Electrons in LiBa2ReN4 in P21/m was studied in r²SCAN + SOC, where its 300 K Seebeck coefficient when doped to 1e+18 carriers per cubic centimeter equals -484 μV/K, its 300 K Seebeck coefficient when doped to 1e+19 carriers per cubic centimeter equals -288 μV/K, its 300 K Seebeck coefficient when doped to 1e+20 carriers per cubic centimeter equals -115 μV/K and its 300 K Seebeck coefficient when doped to 1e+21 carriers per cubic centimeter equals -24 μV/K.
V_O⁰ in Sr-åkermanite (Sr₂MgSi₂O₇) in P4̄2₁m (site 2c at 0 0.5 0.84, O-rich) was studied in r2SCAN, where its formation enthalpy equals 5.9 eV.